Computed values

Within r2SCAN, ZrNiGa (space group P-62c) is found to have a magnetic moment of 0.00 μB per formula unit.

MnTcO5 (space group I-4) was studied in r2SCAN (remark: the magnetic order is undecided), where its total spin moment per formula unit equals 4.00 μB.

YZn (space group Cmcm) was studied in r2SCAN (remark: the magnetic order is undecided), where its total magnetization equals 0.37 μB per formula unit.

KBi5S8 (space group Cm) was studied in r2SCAN+rVV10, where its total spin moment per formula unit equals 0.00 μB.

LuAuGe (space group P63mc) was studied in PBE, where its magnetic moment equals 0.00 μB per formula unit.

Within r2SCAN, NiCoSe4 (space group Pca21) is found to have a magnetic moment per formula unit of 1.00 μB.

Pb4TiO6 (space group Cc) was studied in HSE06, where its total spin moment equals 0.00 μB per formula unit.

Sr6Mn2TiGe3O18 (space group P3m1) was studied in r2SCAN, where its total magnetization per formula unit equals 0.00 μ_B.

Co4NbRh (space group F-43m) was studied in WC, where its total spin moment equals 5.42 μB/formula unit.

Within r2SCAN, BaCd2Pd (space group Cmcm) is found to have a total magnetic moment per formula unit of 0.00 μB.

Li2MgO2 (space group P-3m1) was studied in r2SCAN, where its total magnetization equals 0.00 μB per formula unit.

Within r2SCAN, AuCaIn2 (space group Cmcm) is found to have a total spin moment per formula unit of 0.00 μB.